Task: estimate the HSE06 result for Pb6IrO (P-31m) (remark: without LO-TO splitting).
Answer: highest zone-center phonon 223 cm-1

Q: What does r2SCAN+U give for CrMn₂O₄ (C2/c) (remark: without LO-TO splitting)?
A: The highest zone-center phonon is 653 cm-1.

Task: estimate the r2SCANh result for LiSi₂As₃ (Cmc2₁) (remark: without LO-TO splitting).
Answer: highest zone-center phonon 415 cm-1

Q: What does HSE06 give for SnAg₂MgS₄ (P4̄2m) (remark: without LO-TO splitting)?
A: The highest zone-center phonon is 339 cm-1.